Formula & Symmetry & Functional & Result \\
\hline
TlOsH₂Br₈ & C2/m & r2SCAN+rVV10 shifted to the HSE06 gap & computed blueshift of the absorption onset from the bandgap 0.20 eV; photon energy hν at the 10 per micron onset of direct absorption 1.41 eV; direct absorption coefficient at 589 nm 21 per μm; ideal solar cell efficiency for a 0.5 μm thick absorber with direct absorption only 27.4 % \\
LiCo₂O₄ & P2/m & r2SCAN+U shifted to the HSE06 gap & computed blueshift of the absorption onset from the bandgap 0.11 eV; photon energy hν at the 10 per micron onset of direct absorption 3.05 eV; direct absorption coefficient at 589 nm 0.00 per μm; ideal solar cell efficiency for a 0.5 μm thick absorber with direct absorption only 11.6 % \\
CsTc(SO4)2 & P-3 & r2SCAN shifted to the HSE06 gap & computed blueshift of the absorption onset from the bandgap 0.04 eV; photon energy hν at the 10 per micron onset of direct absorption 4.59 eV; direct absorption coefficient at 589 nm 0.00 per μm; ideal solar cell efficiency for a 0.5 μm thick absorber with direct absorption only 9.1 % \\
RbKEu₂Bi₂ & P4mm & r2SCAN+rVV10 shifted to the HSE06 gap & computed blueshift of the absorption onset from the bandgap 0.10 eV; photon energy hν at the 10 per micron onset of direct absorption 1.57 eV; direct absorption coefficient at 589 nm 6.7 per μm; ideal solar cell efficiency for a 0.5 μm thick absorber with direct absorption only 29.8 % \\
Li₃Rh₂US₆ & C2/m & r2SCAN shifted to the HSE06 gap & computed blueshift of the absorption onset from the bandgap 0.24 eV; photon energy hν at the 10 per micron onset of direct absorption 0.98 eV; ideal solar cell efficiency for a 0.5 μm thick absorber with direct absorption only 8.9 % \\
Rb₂BaNpTe₄ & P2/m & r2SCAN+rVV10 shifted to the HSE06 gap & computed blueshift of the absorption onset from the bandgap 0.37 eV; photon energy hν at the 10 per micron onset of direct absorption 1.70 eV; direct absorption coefficient at 589 nm 12 per μm; ideal solar cell efficiency for a 0.5 μm thick absorber with direct absorption only 22.1 % \\
La₃NTe₃ & C2/m & r2SCAN+rVV10 shifted to the HSE06 gap & computed blueshift of the absorption onset from the bandgap 0.33 eV; photon energy hν at the 10 per micron onset of direct absorption 2.70 eV; direct absorption coefficient at 589 nm 1.5 per μm; ideal solar cell efficiency for a 0.5 μm thick absorber with direct absorption only 17.0 % \\
Tl₃UNp₂S₆ & C2/m & r2SCAN+rVV10 shifted to the HSE06 gap & computed blueshift of the absorption onset from the bandgap 0.06 eV; photon energy hν at the 10 per micron onset of direct absorption 1.18 eV; direct absorption coefficient at 589 nm 19 per μm; ideal solar cell efficiency for a 0.5 μm thick absorber with direct absorption only 31.1 % \\
NaNpI₆ & R3̄ & r2SCAN+rVV10 shifted to the HSE06 gap & computed blueshift of the absorption onset from the bandgap 0.08 eV \\
RbCaCrO₄ & P2₁/m & r2SCAN+U shifted to the HSE06 gap & computed blueshift of the absorption onset from the bandgap 0.24 eV; photon energy hν at the 10 per micron onset of direct absorption 5.09 eV; direct absorption coefficient at 589 nm 0.00 per μm; ideal solar cell efficiency for a 0.5 μm thick absorber with direct absorption only 7.1 % \\
RhTeI & P2₁/m & r2SCAN+rVV10 shifted to the HSE06 gap & computed blueshift of the absorption onset from the bandgap 0.30 eV; photon energy hν at the 10 per micron onset of direct absorption 1.64 eV; direct absorption coefficient at 589 nm 32 per μm; ideal solar cell efficiency for a 0.5 μm thick absorber with direct absorption only 24.3 % \\
KFe₂Mo₂O₁₀H₃ & C2/m & r2SCAN+U shifted to the HSE06 gap & computed blueshift of the absorption onset from the bandgap 0.11 eV; photon energy hν at the 10 per micron onset of direct absorption 4.18 eV; direct absorption coefficient at 589 nm 0.00 per μm; ideal solar cell efficiency for a 0.5 μm thick absorber with direct absorption only 4.9 % \\
Tl₂CdSiTe₄ & I4̄2m & r2SCAN+rVV10 shifted to the HSE06 gap & computed blueshift of the absorption onset from the bandgap 0.55 eV; photon energy hν at the 10 per micron onset of direct absorption 2.02 eV; direct absorption coefficient at 589 nm 11 per μm; ideal solar cell efficiency for a 0.5 μm thick absorber with direct absorption only 18.6 % \\
C₈H₁₁NO₇ & P1̄ & r2SCAN+rVV10 shifted to the HSE06 gap & computed blueshift of the absorption onset from the bandgap 0.53 eV; photon energy hν at the 10 per micron onset of direct absorption 3.28 eV; direct absorption coefficient at 589 nm 0.00 per μm; ideal solar cell efficiency for a 0.5 μm thick absorber with direct absorption only 3.9 % \\
Cs₂Au₂Hg & C2/c & r2SCAN shifted to the HSE06 gap with spin–orbit coupling & computed blueshift of the absorption onset from the bandgap 0.50 eV; photon energy hν at the 10 per micron onset of direct absorption 0.99 eV; direct absorption coefficient at 589 nm 46 per μm; ideal solar cell efficiency for a 0.5 μm thick absorber with direct absorption only 0.2 % \\
C26H30N4S4 & P-1 & r2SCAN+rVV10 shifted to the HSE06 gap & computed blueshift of the absorption onset from the bandgap 0.01 eV; photon energy hν at the 10 per micron onset of direct absorption 2.61 eV; direct absorption coefficient at 589 nm 0.00 per μm; ideal solar cell efficiency for a 0.5 μm thick absorber with direct absorption only 9.3 % \\